Zr3Ti5Si4 [Pm] by PBEsol → cell volume 199.1 Å³, number of formula units Z 1
trigonal SnWS2Se2 [P3m1] by rev-vdW-DF2 → cell volume (Z = 1) 131.3 Å³
InAl3 [C2/m] by HSE06 → cell volume 151.8 Å³, number of formula units Z 2
tetragonal BaMgPF [P4/nmm] by HSE06 → cell volume (Z = 2) 177.4 Å³